- sinoite (disilicon dinitride oxide), pair made of an O-on-N antisite and a substitutional Al impurity at the Si site (O_{N}–Al_{Si}): PBE0 transition level above valence band (+1/0) 0.43 eV
- MgAl2B6, (10-10) film, about 14 Å thick ({11-20} on the underlying hexagonal axes), with Sn for the outermost Al: PBEsol (remark: doubtful) work function 3.91 eV